Computed values

| crystal | symmetry | functional | result |
|---|---|---|---|
| alpha-AlF3 | R-3c | r2SCAN+rVV10 | unit-cell volume (hexagonal axes, 24 atoms) 249.4 Å³ |
| tetragonal Na2ZnSiTe4 | No. 82 | DFT (PBEsol) | unit cell volume 508.7 Å³; number of atoms in the cell 16 |
| ZrMoTe2S2 | P-3m1 | rev-vdW-DF2 | unit cell volume (12 atoms) 286.3 Å³ |
| orthorhombic Ba2CdS3 | No. 71 | DFT (r2SCAN) | volume of the unit cell (12 atoms) 344.0 Å³ |
| trigonal MgZnMo2P4 | No. 164 | MACE-MPA-0 (machine-learned potential) | cell volume V 125.3 Å³; number of atoms in the cell 8 |
| MgCdTeSe | P4/mmm | DFT (r2SCAN) | volume of the conventional unit cell 98.72 Å³; number of formula units Z 1 |
| tetragonal ZnCdCu2F8 | No. 97 | SevenNet-0 (machine-learned potential) | volume of the conventional unit cell (24 atoms) 288.1 Å³; volume per atom 12.01 Å³ |
| HfZrO4 | Pc | DFT (r2SCAN) | unit-cell volume 140.0 Å³; number of atoms in the cell 12 |
| monoclinic Cu5Si3 | No. 11 | DFT (r2SCAN) | cell volume 1093 Å³; number of atoms in the cell 80 |
| tetragonal Zr3Te2 | No. 139 | r2SCAN+rVV10 | cell volume (Z = 2) 257.4 Å³ |
| Ruddlesden-Popper Ba3Zr2S7 | No. 136 | DFT (PBEsol) | volume of the conventional unit cell 1246 Å³; number of atoms in the cell 48; volume per atom 25.96 Å³ |
| Ti2VAlC2 | P63/mmc | DFT (r2SCAN) | conventional cell volume 145.0 Å³; number of formula units Z 2 |
| Ga5AlP5As | P1 | SevenNet-l3i5+D3(BJ) (machine-learned potential) | volume of the unit cell (Z = 1) 250.9 Å³ |
| Na4GaI5 | C2/m | DFT (PBEsol) | cell volume 661.7 Å³; number of atoms in the cell 20; volume per atom 33.08 Å³ |
| monoclinic GaB2AlN3As | No. 6 | DFT (PBEsol) | unit cell volume (Z = 1) 82.36 Å³; volume per atom 10.30 Å³ |
| Rb4CuAu3O8 | Cm | DFT (r2SCAN) | cell volume (32 atoms) 678.8 Å³ |
| rhombohedral GaAl3Sb3As | No. 160 | MACE-MPA-0 (machine-learned potential) | volume of the conventional unit cell (hexagonal axes) 674.4 Å³; number of atoms in the cell 24 |
| 2H-tungsten diselenide | No. 194 | rev-vdW-DF2 | volume of the unit cell (Z = 2) 123.8 Å³ |
| monoclinic AlSn2TaO8 | No. 3 | DFT (r2SCAN) | unit cell volume 131.5 Å³; number of formula units Z 1 |
| monoclinic V3Rh2Pt3 | No. 6 | DFT (PBEsol) | unit cell volume 109.6 Å³; number of atoms in the cell 8 |
| monoclinic NiIr3O6 | No. 10 | DFT (r2SCAN) | conventional cell volume (10 atoms) 109.7 Å³ |
| triclinic Ta3W2Mo2 | No. 2 | PET-MAD-S 1.6 (machine-learned potential) | unit-cell volume (7 atoms) 116.6 Å³; volume per atom 16.66 Å³ |
| orthorhombic PtAlSi | No. 62 | DFT (r2SCAN) | volume of the conventional unit cell (12 atoms) 181.2 Å³ |
| orthorhombic CePtNi3Pd | No. 74 | DFT (PBEsol) | volume of the unit cell (24 atoms) 359.6 Å³ |
| tetragonal ZnGa2GeP4 | No. 111 | DFT (r2SCAN) | unit cell volume (Z = 1) 160.5 Å³; volume per atom 20.06 Å³ |
| Ti3In | I4/mmm | DFT (r2SCAN) | volume of the conventional unit cell 146.0 Å³; number of atoms in the cell 8 |
| hexagonal IrNi3SiGe | No. 187 | DFT (PBEsol) | unit-cell volume (Z = 1) 72.47 Å³; volume per atom 12.08 Å³ |
| orthorhombic Ga2B4N3P3 | No. 21 | PET-OMAD-S (machine-learned potential) | conventional cell volume (Z = 2) 249.0 Å³; volume per atom 10.38 Å³ |
| chalcopyrite cadmium germanium arsenide | - | DFT (LDA) | unit cell volume (Z = 4) 392.2 Å³ |
| tetragonal TiFeZn | No. 107 | DFT (r2SCAN) | unit cell volume (Z = 2) 83.58 Å³; volume per atom 13.93 Å³ |
| Ta2MoSi2N6 | P63/mmc | DFT (r2SCAN) | volume of the unit cell (Z = 2) 233.6 Å³ |
| cubic cadmium sulfide | No. 216 | DFT (PBEsol) | cell volume 196.8 Å³; number of atoms in the cell 8 |